Simulation summary

Within DFT (r2SCAN), LaMgSnSb [P4/nmm] is found to have a conventional cell volume of 225.2 Å³ and a number of atoms in the cell of 8.

Tl2BiAsTe4 [P2/m] was studied in DFT (PBEsol), where its conventional cell volume equals 253.5 Å³ and its number of formula units Z equals 1.

ZrCuAs [P6_3/mmc] was studied in DFT (r2SCAN), where its volume of the unit cell equals 98.76 Å³ and its number of atoms in the cell equals 6.

Within DFT (r2SCAN), Mg2Ti3 [I4/mmm] is found to have a volume of the conventional unit cell of 190.5 Å³ and a number of atoms in the cell of 10.

In3Al [P4/mmm] was studied in optB86b-vdW, where its unit cell volume equals 97.28 Å³ and its number of atoms in the cell equals 4.

Within DFT (r2SCAN), Nb3V5Ir4B8 [Pm] is found to have a unit cell volume of 216.6 Å³ and a number of atoms in the cell of 20.

Within DFT (r2SCAN), NbOF3 [Imm2] is found to have a volume of the conventional unit cell of 133.4 Å³ and a number of formula units Z of 2.

Within HSEsol, Na3Ag2Br5 [I4/mmm] is found to have a unit cell volume (20 atoms) of 490.4 Å³.

ZnCrTiSe3S [P41] was studied in r²SCAN+rVV10, where its unit cell volume (28 atoms) equals 572.3 Å³.

Rb2CuHCl6 [I4/mmm] was studied in r²SCAN+rVV10, where its unit cell volume equals 482.0 Å³, its number of formula units Z equals 2 and its volume per atom equals 24.10 Å³.

Hf3Ni12Ga [P4/mmm] was studied in DFT (r2SCAN), where its unit cell volume equals 195.2 Å³ and its number of formula units Z equals 1.

Within r²SCAN+rVV10, PdAl2O4 [P2/m] is found to have a unit-cell volume of 782.3 Å³ and a number of formula units Z of 11.